Computed values

compound & symmetry & method & result \\
\hline
ZrPCl & P-4m2 & MACE-MPA-0 (machine-learned potential) & unit cell volume (Z = 2) 137.2 Å³ \\
Rb$_7$Br$_9$ & P2/m, No. 10 & DFT (r2SCAN) & unit cell volume (Z = 1) 671.2 Å³ \\
WRu$_2$Zn & Fm$\bar{3}$m, No. 225 & DFT-PBEsol & unit cell volume (Z = 4) 221.8 Å³ \\
Mg$_3$Zn$_5$O$_8$ & Cm, No. 8 & DFT-PBEsol & unit cell volume 379.4 Å³; number of formula units Z 2; volume per atom 11.86 Å³ \\
ScInAl$_4$N$_6$ & Cm, No. 8 & PET-OMat-S (machine-learned potential) & unit cell volume (Z = 2) 287.0 Å³; volume per atom 11.96 Å³ \\
ZnGa$_2$GeO$_6$ & P4/mmm, No. 123 & DFT (r2SCAN) & unit cell volume (Z = 1) 107.0 Å³; volume per atom 10.70 Å³ \\
Na$_3$SbS$_3$ (trisodium thioantimonite) & R3c, No. 161 & r2SCAN+rVV10 & unit cell volume (hexagonal axes) 952.6 Å³; number of formula units Z 6 \\
HfCrAuSi$_2$ & I$\bar{4}$m2, No. 119 & PET-OMat-S (machine-learned potential) & unit cell volume (10 atoms) 159.6 Å³; volume per atom 15.96 Å³ \\